With r²SCAN, we obtain for the (100) surface of Co4PtNi8 (C2/m) (11.7 Å film) an electronic density of states near the Fermi level (within about 0.2 eV) of 0.927 states/eV per atom, a near-E$_F$ spin polarization of -69.57 % and a largest on-site spin moment of 2.151 μ_B.
Calculations on Zn$_2$Au$_2$Zr (Cmcm) with r²SCAN (remark: metallic, and in good metals electrons carry most of the heat) yield a ratio of bulk to shear moduli (K/G) of 4.53, a longitudinal wave speed c$_L$ of 3.79 km/s, a v$_t$ of 1.57 km/s, a Debye-averaged speed of sound of 1.77 km/s, a Debye temperature T$_D$ of 205 K and a minimum phonon thermal conductivity of 0.58 W/(m K).
With r²SCAN, we obtain for Ru$_3$W (I4/mmm) a 5d-projected local density of states at the Fermi level per eV per tungsten atom of 0.51 and a 4d-projected local density of states at the Fermi level per eV per ruthenium atom of 0.80.
Calculations on Nd$_2$PrTl$_3$Se$_6$ (C2/m) with r2SCAN+rVV10 yield a formation energy per atom of -1.58 eV atom⁻¹.
Calculations on Mg3Ni2Ag (P4/mmm) with r²SCAN yield a small-sphere absorption in water over the 400–700 nm range of 19 μm²/μm³ and a small-sphere absorption in water over the 700–1350 nm range of 4.2 μm²/μm³.
With a hydrogen-like model (on r2SCAN's band mass), we obtain for a Ge-for-P substitution in Ga$_4$HgP$_4$Se (R3m) (remark: a hydrogen-like estimate) an acceptor level position above E$_v$ of 0.05 eV and a trap depth of the deepest defect level, relative to the nearest band edge of 0.05 eV.
Calculations on Sn$_2$CuCa$_6$N (Fm-3m) (temperature: 600, doping: 19) with scattering in proportion to the density of states in r2SCAN with spin-orbit coupling yield a thermopower at n = 10¹⁹ cm⁻³ and T = 600 K with a scattering rate proportional to the density of states of -309 uV/K and a Seebeck coefficient at 600 K and a hole concentration of 10¹⁹ cm⁻³ (scattering rate proportional to the DOS) of 470 uV/K.
With r²SCAN, we obtain for Y$_3$O$_4$F (Cc) a net magnetic moment μ of 0.00 μ_B/atom.
With SOGGA, we obtain for ZrTl$_2$Cl$_4$Br$_2$ (C2/m) a directional harmonic mean hole mass ⟨1/m$_h$*⟩⁻¹ of 1.596 m0.
With r²SCAN, we obtain for Rh$_2$NiCo (P4/mmm) a CIELAB lightness L* of 87, a redness (a*) of 0.00, a color parameter b* of 2 and a CIELAB chroma C* of 2.
With r²SCAN, we obtain for pre-perovskite TiPbO$_3$ (120) (I4/m) a surface energy σ of 0.47 J m-2.
Calculations on Si on Zn's site in Zn2Si2AsP3 (C2) (in the growth that favours it most) with r2SCAN with HSE06 band edges yield a ΔH$_f$ (E$_F$ = E$_{VBM}$ + E$_g$/2) of 1.22 eV.
Calculations on Pd$_4$TiHf$_2$P$_4$ (Pm) (-0.75% uniaxial strain parallel to [001]) with GAM yield an E$_{strained}$ − E$_{unstrained}$ of 0.803 meV per atom and an axial stress under uniaxial loading (tensile positive) of -1.877 GPa.
Calculations on Y6Au5Ga (Immm) with r²SCAN yield a Re(ε) at 633 nm of -2.1 and an optical dielectric constant (imaginary part, 633 nm) of 10.
Calculations on SnAgLaSe$_3$ (Cmcm) with r2SCAN+rVV10 yield a theoretical direct band gap of 1.78 eV and a theoretical band gap in the presence of spin-orbit coupling of 1.30 eV.
With r²SCAN, we obtain for Ac$_2$PH$_2$Cl (P-3m1) an effective mass of electrons in the (001) plane of 0.43 m0 and an effective electron mass in the c direction of 0.42 m0.
Calculations on SiC:H glass (31 at.% Si, 35 at.% C and 34 at.% H, density 1.958 g/cm³) with r2SCAN+rVV10 (remark: a learned potential made the glass) yield a harmonic specific heat at 500 K of 1.27 J g⁻¹ K⁻¹ and a harmonic specific heat at 600 K of 1.38 J g⁻¹ K⁻¹.
With r2SCAN with spin–orbit coupling, we obtain for free carriers (electrons) in Hg$_3$Cs$_2$Ge$_2$S$_8$ (P-1) a S (600 K, doping 1e+18 cm⁻³) of -478 uV/K, a S (600 K, doping 1e+19 cm⁻³) of -286 uV/K, a S (600 K, doping 1e+20 cm⁻³) of -138 uV/K and a S (600 K, doping 1e+21 cm⁻³) of -54 uV/K.
With r2SCAN shifted to the HSE06 gap, we obtain for V$_2$Ba$_2$O$_7$ (P-1) a refractive index (589 nm, 41° from c) of 1.93, a n (λ = 589 nm, E at 42° to b) of 1.96 and a refractive index (589 nm, 49° from c) of 1.99.
Calculations on ReMo$_2$NbS$_8$ (Pmm2) with HSE06+D3(BJ) yield an electronic density of states near the Fermi level (within about 0.4 eV) of 0.226 states/eV per atom.
Calculations on a Sb-for-Si substitution in Cr$_2$Y$_2$CSi$_2$ (C2/m) (substitution level 1/8) with r²SCAN yield a substitution energy of 0.72 eV.
With a learned potential, on a structure that the potential relaxed and DFT didn't, we obtain for LaCaGe$_3$ (Cmcm) a V$_{MLIP}$ (MLIP-relaxed geometry, not DFT-relaxed) of 24.85 Å³ per atom, a formation energy from a machine-learning potential on its own relaxed structure without DFT relaxation of -0.572 eV atom⁻¹ and a MLIP energy above competing phases (MLIP-relaxed structure, no DFT relaxation) of 152 meV per atom.
Calculations on Ir$_2$LaBa$_3$O$_9$ (P6$_3$/mmc) with r²SCAN yield a Curie point of 38 K, a mean-field critical temperature of 53 K, a paramagnetic Curie temperature θ$_p$ of 53 K and a magnon bandwidth of 90 meV.
Calculations on free carriers (electrons) in Sn$_2$Ag$_3$Si$_3$P$_6$ (I-43m) with r2SCAN with spin–orbit coupling (remark: The undoped crystal's own electrons and holes change the coefficient by 10 μV/K or more up to 10¹⁹ per cm³ at 600 K and up to 10²⁰ at 900 K, and the second set's often at heavier doping and lower temperature too. Those values hang on the gap, and on giving electrons and holes the same relaxation time. r2SCAN usually makes a gap too narrow. HSE06 gives these bands a gap of 0.49 eV) yield a S (600 K, doping 1e+18 cm⁻³) of -64 uV/K, a S (600 K, doping 1e+19 cm⁻³) of -212 uV/K, a S (600 K, doping 1e+20 cm⁻³) of -217 uV/K and a S (600 K, doping 1e+21 cm⁻³) of -93 uV/K.
Calculations on TaSc$_2$LiN$_4$ (Fmm2) with r2SCAN shifted to the HSE06 gap yield a theoretical excess of the optical onset over the energy gap of 0.69 eV, a direct-transition absorption onset at α = 10 × 10⁴ cm⁻¹ of 2.98 eV, a direct-transition absorption coefficient α(589 nm) of 1.1 per μm and a photovoltaic efficiency limit of a 0.5 μm film from direct optical transitions of 13.0 %.
With r²SCAN, we obtain for CoNbP (Pnma) a net magnetic moment μ of 0.25 μ_B/atom.
With r²SCAN, we obtain for Al$_2$Ga$_2$As$_2$O$_9$ (Pbam) a ratio of bulk to shear moduli (K/G) of 1.64, a longitudinal wave speed c$_L$ of 6.73 km/s, a v$_t$ of 3.91 km/s, a Debye-averaged speed of sound of 4.33 km/s, a Debye temperature T$_D$ of 570 K and a minimum phonon thermal conductivity of 1.6 W/(m K).
With r²SCAN, we obtain for LaIn(AsO4)2 (I-4) a powder SHG coefficient of 0.34 pm/V, a max. d$_{SHG}$ (all polarizations parallel) of 0.46 pm/V and a Miller δ of 0.012 pm/V.
With r2SCAN+U, we obtain for RuFeSr$_2$O$_6$ (Fm-3m) a theoretical direct band gap of 1.13 eV.
Calculations on AlTi$_2$Hf (112) (I4/mmm) with r²SCAN yield a surface energy σ of 1.87 J m-2.
Calculations on Al$_9$Au$_2$Ca$_3$ (Immm) with r²SCAN yield a wavelength at the reflectance minimum of 740 nm and a reflectivity at the bottom of the spectral dip of 56 %.
Calculations on a Tm-for-Zn substitution in Zn$_3$MgO$_4$ (Cm) (Wyck. 2a, frac. coords. 0.25 0 0.91) with HSE (remark: 4f levels left out) yield a donor level (0/1+) above E$_v$ of 3.02 eV and a donor level (0/1+) below E$_c$ of 0.05 eV.